{"formula": "rhombohedral BaBi2Al2O7", "sg": "R32", "xc": "r2SCAN", "electron density-of-states effective mass [mₑ]": 3.4, "effective conduction band density of states (300 K) [cm^-3]": 1.6e+20, "CB1–CB2 separation [eV]": 1.11, "hole effective mass [mₑ]": 10, "hole density-of-states effective mass [mₑ]": 8.3, "effective density of states for holes at room temperature [cm^-3]": 6e+20}
{"formula": "AgPS3", "sg": "C2/m", "xc": "r2SCAN", "electron density-of-states effective mass [mₑ]": 1.6, "effective conduction band density of states (300 K) [cm^-3]": 4.9e+19, "CB1–CB2 separation [eV]": 0.77, "hole effective mass [mₑ]": 2.1, "hole density-of-states effective mass [mₑ]": 6.0, "effective density of states for holes at room temperature [cm^-3]": 3.7e+20}
{"formula": "orthorhombic Ni2O(BO3)", "sg": "Pnma", "xc": "r2SCAN+U", "electron density-of-states effective mass [mₑ]": 8.1, "effective conduction band density of states (300 K) [cm^-3]": 5.8e+20, "energy distance to the next-lowest conduction band with the same spin orientation [eV]": 0.00, "hole effective mass [mₑ]": 4.8, "hole density-of-states effective mass [mₑ]": 10, "effective density of states for holes at room temperature [cm^-3]": 8.5e+20}
{"formula": "CsLaGeSe4", "sg": "P21", "xc": "r2SCAN+rVV10", "electron density-of-states effective mass [mₑ]": 1.1, "effective conduction band density of states (300 K) [cm^-3]": 2.9e+19, "CB1–CB2 separation [eV]": 0.25, "hole effective mass [mₑ]": 0.72, "hole density-of-states effective mass [mₑ]": 1.7, "effective density of states for holes at room temperature [cm^-3]": 5.6e+19}
{"formula": "BaSrLaBiO6", "sg": "Pc", "xc": "r2SCAN", "electron density-of-states effective mass [mₑ]": 1.3, "effective conduction band density of states (300 K) [cm^-3]": 3.9e+19, "CB1–CB2 separation [eV]": 0.00, "hole effective mass [mₑ]": 6.5, "hole density-of-states effective mass [mₑ]": 8.8, "effective density of states for holes at room temperature [cm^-3]": 6.5e+20}
{"formula": "cubic Ba2SrMoO6", "sg": "Fm-3m", "xc": "r2SCAN", "electron density-of-states effective mass [mₑ]": 2.1, "effective conduction band density of states (300 K) [cm^-3]": 7.7e+19, "CB1–CB2 separation [eV]": 0.83, "hole effective mass [mₑ]": 2.8, "hole density-of-states effective mass [mₑ]": 8.5, "effective density of states for holes at room temperature [cm^-3]": 6.3e+20}
{"formula": "RaCr(PO4)2", "sg": "C2/m", "xc": "r2SCAN+U", "electron density-of-states effective mass [mₑ]": 2.0, "effective conduction band density of states (300 K) [cm^-3]": 7.3e+19, "energy distance to the next-lowest conduction band with the same spin orientation [eV]": 3.04, "E_CBM(opposite spin) − E_CBM [eV]": 2.33, "hole effective mass [mₑ]": 3.4, "hole density-of-states effective mass [mₑ]": 4.3}
{"formula": "trigonal TlMnAlF6", "sg": "P312", "xc": "r2SCAN+U", "electron density-of-states effective mass [mₑ]": 1.5, "effective conduction band density of states (300 K) [cm^-3]": 4.4e+19, "energy distance to the next-lowest conduction band with the same spin orientation [eV]": 1.20, "E_CBM(opposite spin) − E_CBM [eV]": 0.05, "hole effective mass [mₑ]": 12, "hole density-of-states effective mass [mₑ]": 8.1}
{"formula": "tetragonal CaMg6ZnO8", "sg": "P4/mmm", "xc": "r2SCAN", "electron density-of-states effective mass [mₑ]": 0.35, "effective conduction band density of states (300 K) [cm^-3]": 5.3e+18, "CB1–CB2 separation [eV]": 2.39, "hole effective mass [mₑ]": 1.2, "hole density-of-states effective mass [mₑ]": 3.1, "effective density of states for holes at room temperature [cm^-3]": 1.3e+20}
{"formula": "triclinic C16H20N10O4S2Zn", "sg": "P-1", "xc": "r2SCAN+rVV10", "electron density-of-states effective mass [mₑ]": 8.9, "effective conduction band density of states (300 K) [cm^-3]": 6.6e+20, "CB1–CB2 separation [eV]": 0.11, "hole effective mass [mₑ]": 9.2, "hole density-of-states effective mass [mₑ]": 6.6, "effective density of states for holes at room temperature [cm^-3]": 4.2e+20}
{"formula": "monoclinic PbH2F6", "sg": "C2/c", "xc": "r2SCAN+rVV10", "electron density-of-states effective mass [mₑ]": 0.76, "effective conduction band density of states (300 K) [cm^-3]": 1.6e+19, "CB1–CB2 separation [eV]": 1.56, "hole effective mass [mₑ]": 12, "hole density-of-states effective mass [mₑ]": 14, "effective density of states for holes at room temperature [cm^-3]": 1.3e+21}
{"formula": "Ca2TeF2", "sg": "I4/mmm", "xc": "r2SCAN", "electron density-of-states effective mass [mₑ]": 2.8, "effective conduction band density of states (300 K) [cm^-3]": 1.2e+20, "CB1–CB2 separation [eV]": 1.66, "hole effective mass [mₑ]": 0.53, "hole density-of-states effective mass [mₑ]": 4.2, "effective density of states for holes at room temperature [cm^-3]": 2.1e+20}
{"formula": "monoclinic La2MgNiO6", "sg": "C2/m", "xc": "r2SCAN+U", "electron density-of-states effective mass [mₑ]": 1.3, "effective conduction band density of states (300 K) [cm^-3]": 3.8e+19, "CB1–CB2 separation [eV]": 0.77, "hole effective mass [mₑ]": 2.8, "hole density-of-states effective mass [mₑ]": 4.2, "effective density of states for holes at room temperature [cm^-3]": 2.1e+20}
{"formula": "Mg2ICl3", "sg": "P-3m1", "xc": "r2SCAN+rVV10", "electron density-of-states effective mass [mₑ]": 0.36, "effective conduction band density of states (300 K) [cm^-3]": 5.5e+18, "CB1–CB2 separation [eV]": 0.59, "hole effective mass [mₑ]": 2.3, "hole density-of-states effective mass [mₑ]": 6.6, "effective density of states for holes at room temperature [cm^-3]": 4.2e+20}
{"formula": "triclinic YMn2S4", "sg": "P-1", "xc": "r2SCAN", "electron density-of-states effective mass [mₑ]": 2.4, "effective conduction band density of states (300 K) [cm^-3]": 9.3e+19, "energy distance to the next-lowest conduction band with the same spin orientation [eV]": 0.00, "hole effective mass [mₑ]": 7.7, "hole density-of-states effective mass [mₑ]": 6.7, "effective density of states for holes at room temperature [cm^-3]": 4.3e+20}
{"formula": "GeSb4S7", "sg": "P21/m", "xc": "r2SCAN+rVV10", "electron density-of-states effective mass [mₑ]": 0.59, "effective conduction band density of states (300 K) [cm^-3]": 1.2e+19, "CB1–CB2 separation [eV]": 0.19, "hole effective mass [mₑ]": 1.4, "hole density-of-states effective mass [mₑ]": 1.7, "effective density of states for holes at room temperature [cm^-3]": 5.7e+19}
{"formula": "trigonal NaCaScBr6", "sg": "P-31c", "xc": "r2SCAN+rVV10", "electron density-of-states effective mass [mₑ]": 16, "effective conduction band density of states (300 K) [cm^-3]": 1.7e+21, "CB1–CB2 separation [eV]": 0.00, "hole effective mass [mₑ]": 1.9, "hole density-of-states effective mass [mₑ]": 3.2, "effective density of states for holes at room temperature [cm^-3]": 1.4e+20}
{"formula": "RbNpCl6", "sg": "P-31c", "xc": "r2SCAN+rVV10", "electron density-of-states effective mass [mₑ]": 10, "effective conduction band density of states (300 K) [cm^-3]": 8.3e+20, "energy distance to the next-lowest conduction band with the same spin orientation [eV]": 0.00, "hole density-of-states effective mass [mₑ]": 25, "effective density of states for holes at room temperature [cm^-3]": 3.1e+21, "valence-band separation Ev1 − Ev2 within the VBM spin channel [eV]": 0.32}
{"formula": "triclinic SrMo3(BO3)4", "sg": "P1", "xc": "r2SCAN+U", "electron density-of-states effective mass [mₑ]": 16, "effective conduction band density of states (300 K) [cm^-3]": 1.6e+21, "energy distance to the next-lowest conduction band with the same spin orientation [eV]": 1.14, "hole effective mass [mₑ]": 13, "hole density-of-states effective mass [mₑ]": 13, "effective density of states for holes at room temperature [cm^-3]": 1.2e+21}
{"formula": "orthorhombic YCoS3", "sg": "Pnma", "xc": "r2SCAN", "electron density-of-states effective mass [mₑ]": 3.9, "effective conduction band density of states (300 K) [cm^-3]": 1.9e+20, "CB1–CB2 separation [eV]": 0.00, "hole effective mass [mₑ]": 0.55, "hole density-of-states effective mass [mₑ]": 0.69, "effective density of states for holes at room temperature [cm^-3]": 1.4e+19}
{"formula": "Rb5IO6", "sg": "C2/m", "xc": "r2SCAN", "electron density-of-states effective mass [mₑ]": 0.47, "effective conduction band density of states (300 K) [cm^-3]": 8.1e+18, "CB1–CB2 separation [eV]": 2.99, "hole effective mass [mₑ]": 9.4, "hole density-of-states effective mass [mₑ]": 18, "effective density of states for holes at room temperature [cm^-3]": 1.9e+21}
{"formula": "orthorhombic Sr2ZnSbP", "sg": "Cmc2_1", "xc": "r2SCAN+rVV10", "electron density-of-states effective mass [mₑ]": 1.1, "effective conduction band density of states (300 K) [cm^-3]": 2.9e+19, "CB1–CB2 separation [eV]": 0.77, "hole effective mass [mₑ]": 0.25, "hole density-of-states effective mass [mₑ]": 0.34, "effective density of states for holes at room temperature [cm^-3]": 4.9e+18}
{"formula": "orthorhombic KFeO2", "sg": "Pbca", "xc": "r2SCAN+U", "electron density-of-states effective mass [mₑ]": 33, "effective conduction band density of states (300 K) [cm^-3]": 4.7e+21, "energy distance to the next-lowest conduction band with the same spin orientation [eV]": 0.00, "hole effective mass [mₑ]": 17, "hole density-of-states effective mass [mₑ]": 15, "effective density of states for holes at room temperature [cm^-3]": 1.5e+21}
{"formula": "orthorhombic NaTl3Nb4O9(PO4)2", "sg": "Ama2", "xc": "r2SCAN", "electron density-of-states effective mass [mₑ]": 1.5, "effective conduction band density of states (300 K) [cm^-3]": 4.6e+19, "CB1–CB2 separation [eV]": 0.06, "hole effective mass [mₑ]": 9.3, "hole density-of-states effective mass [mₑ]": 7.9, "effective density of states for holes at room temperature [cm^-3]": 5.6e+20}
{"formula": "triclinic C12H32Au2Cl8N2O6", "sg": "P-1", "xc": "r2SCAN+rVV10", "electron density-of-states effective mass [mₑ]": 5.9, "effective conduction band density of states (300 K) [cm^-3]": 3.6e+20, "CB1–CB2 separation [eV]": 0.03, "hole effective mass [mₑ]": 32, "hole density-of-states effective mass [mₑ]": 14, "effective density of states for holes at room temperature [cm^-3]": 1.4e+21}
{"formula": "triclinic ZnTiO3", "sg": "P-1", "xc": "r2SCAN", "electron density-of-states effective mass [mₑ]": 5.5, "effective conduction band density of states (300 K) [cm^-3]": 3.3e+20, "CB1–CB2 separation [eV]": 0.48, "hole effective mass [mₑ]": 3.9, "hole density-of-states effective mass [mₑ]": 8.5, "effective density of states for holes at room temperature [cm^-3]": 6.2e+20}
{"formula": "CdMnO2Cl", "sg": "P21/m", "xc": "r2SCAN+U", "electron density-of-states effective mass [mₑ]": 4.9, "effective conduction band density of states (300 K) [cm^-3]": 2.7e+20, "energy distance to the next-lowest conduction band with the same spin orientation [eV]": 0.13, "hole effective mass [mₑ]": 1.9, "hole density-of-states effective mass [mₑ]": 4.5, "effective density of states for holes at room temperature [cm^-3]": 2.4e+20}
{"formula": "monoclinic AuAsP2O8", "sg": "C2/m", "xc": "r2SCAN", "electron density-of-states effective mass [mₑ]": 1.4, "effective conduction band density of states (300 K) [cm^-3]": 4.3e+19, "CB1–CB2 separation [eV]": 2.66, "hole effective mass [mₑ]": 8.4, "hole density-of-states effective mass [mₑ]": 15, "effective density of states for holes at room temperature [cm^-3]": 1.4e+21}
{"formula": "monoclinic Sr2Fe(CO3)F5", "sg": "P2_1/c", "xc": "r2SCAN+U", "electron density-of-states effective mass [mₑ]": 40, "effective conduction band density of states (300 K) [cm^-3]": 6.4e+21, "energy distance to the next-lowest conduction band with the same spin orientation [eV]": 0.00, "hole effective mass [mₑ]": 9.6, "hole density-of-states effective mass [mₑ]": 8.8, "effective density of states for holes at room temperature [cm^-3]": 6.5e+20}
{"formula": "K3InSi2O7", "sg": "P63/mmc", "xc": "r2SCAN", "electron density-of-states effective mass [mₑ]": 0.46, "effective conduction band density of states (300 K) [cm^-3]": 7.9e+18, "CB1–CB2 separation [eV]": 0.76, "hole effective mass [mₑ]": 2.0, "hole density-of-states effective mass [mₑ]": 3.6, "effective density of states for holes at room temperature [cm^-3]": 1.7e+20}
{"formula": "rhombohedral Fr2TlVF6", "sg": "R-3m", "xc": "r2SCAN+U", "electron density-of-states effective mass [mₑ]": 16, "effective conduction band density of states (300 K) [cm^-3]": 1.6e+21, "energy distance to the next-lowest conduction band with the same spin orientation [eV]": 1.48, "E_CBM(opposite spin) − E_CBM [eV]": 1.19, "hole density-of-states effective mass [mₑ]": 28, "effective density of states for holes at room temperature [cm^-3]": 3.8e+21}
{"formula": "trigonal LaCu2InO4", "sg": "P-3m1", "xc": "r2SCAN", "electron density-of-states effective mass [mₑ]": 0.63, "effective conduction band density of states (300 K) [cm^-3]": 1.3e+19, "CB1–CB2 separation [eV]": 2.82, "hole effective mass [mₑ]": 3.3, "hole density-of-states effective mass [mₑ]": 13, "effective density of states for holes at room temperature [cm^-3]": 1.1e+21}